Calculations on Lu$_{2}$HfO$_{4}$I$_{2}$ in I4/mmm with r2SCAN+D4 yield a total magnetic moment of 0.00 μB per formula unit.

With DFT (r2SCAN), we obtain for Li8Ag4BiSb3 in P-43m a total magnetic moment of 0.00 μB per formula unit.

With vdW-DF3-opt2, we obtain for C15 Laves phase CeIr$_{2}$ a total magnetic moment of 0.00 μB per formula unit.

Calculations on SnSi$_{4}$ in Pnma with HSE06+D3 yield a total magnetic moment of 0.00 μB per formula unit.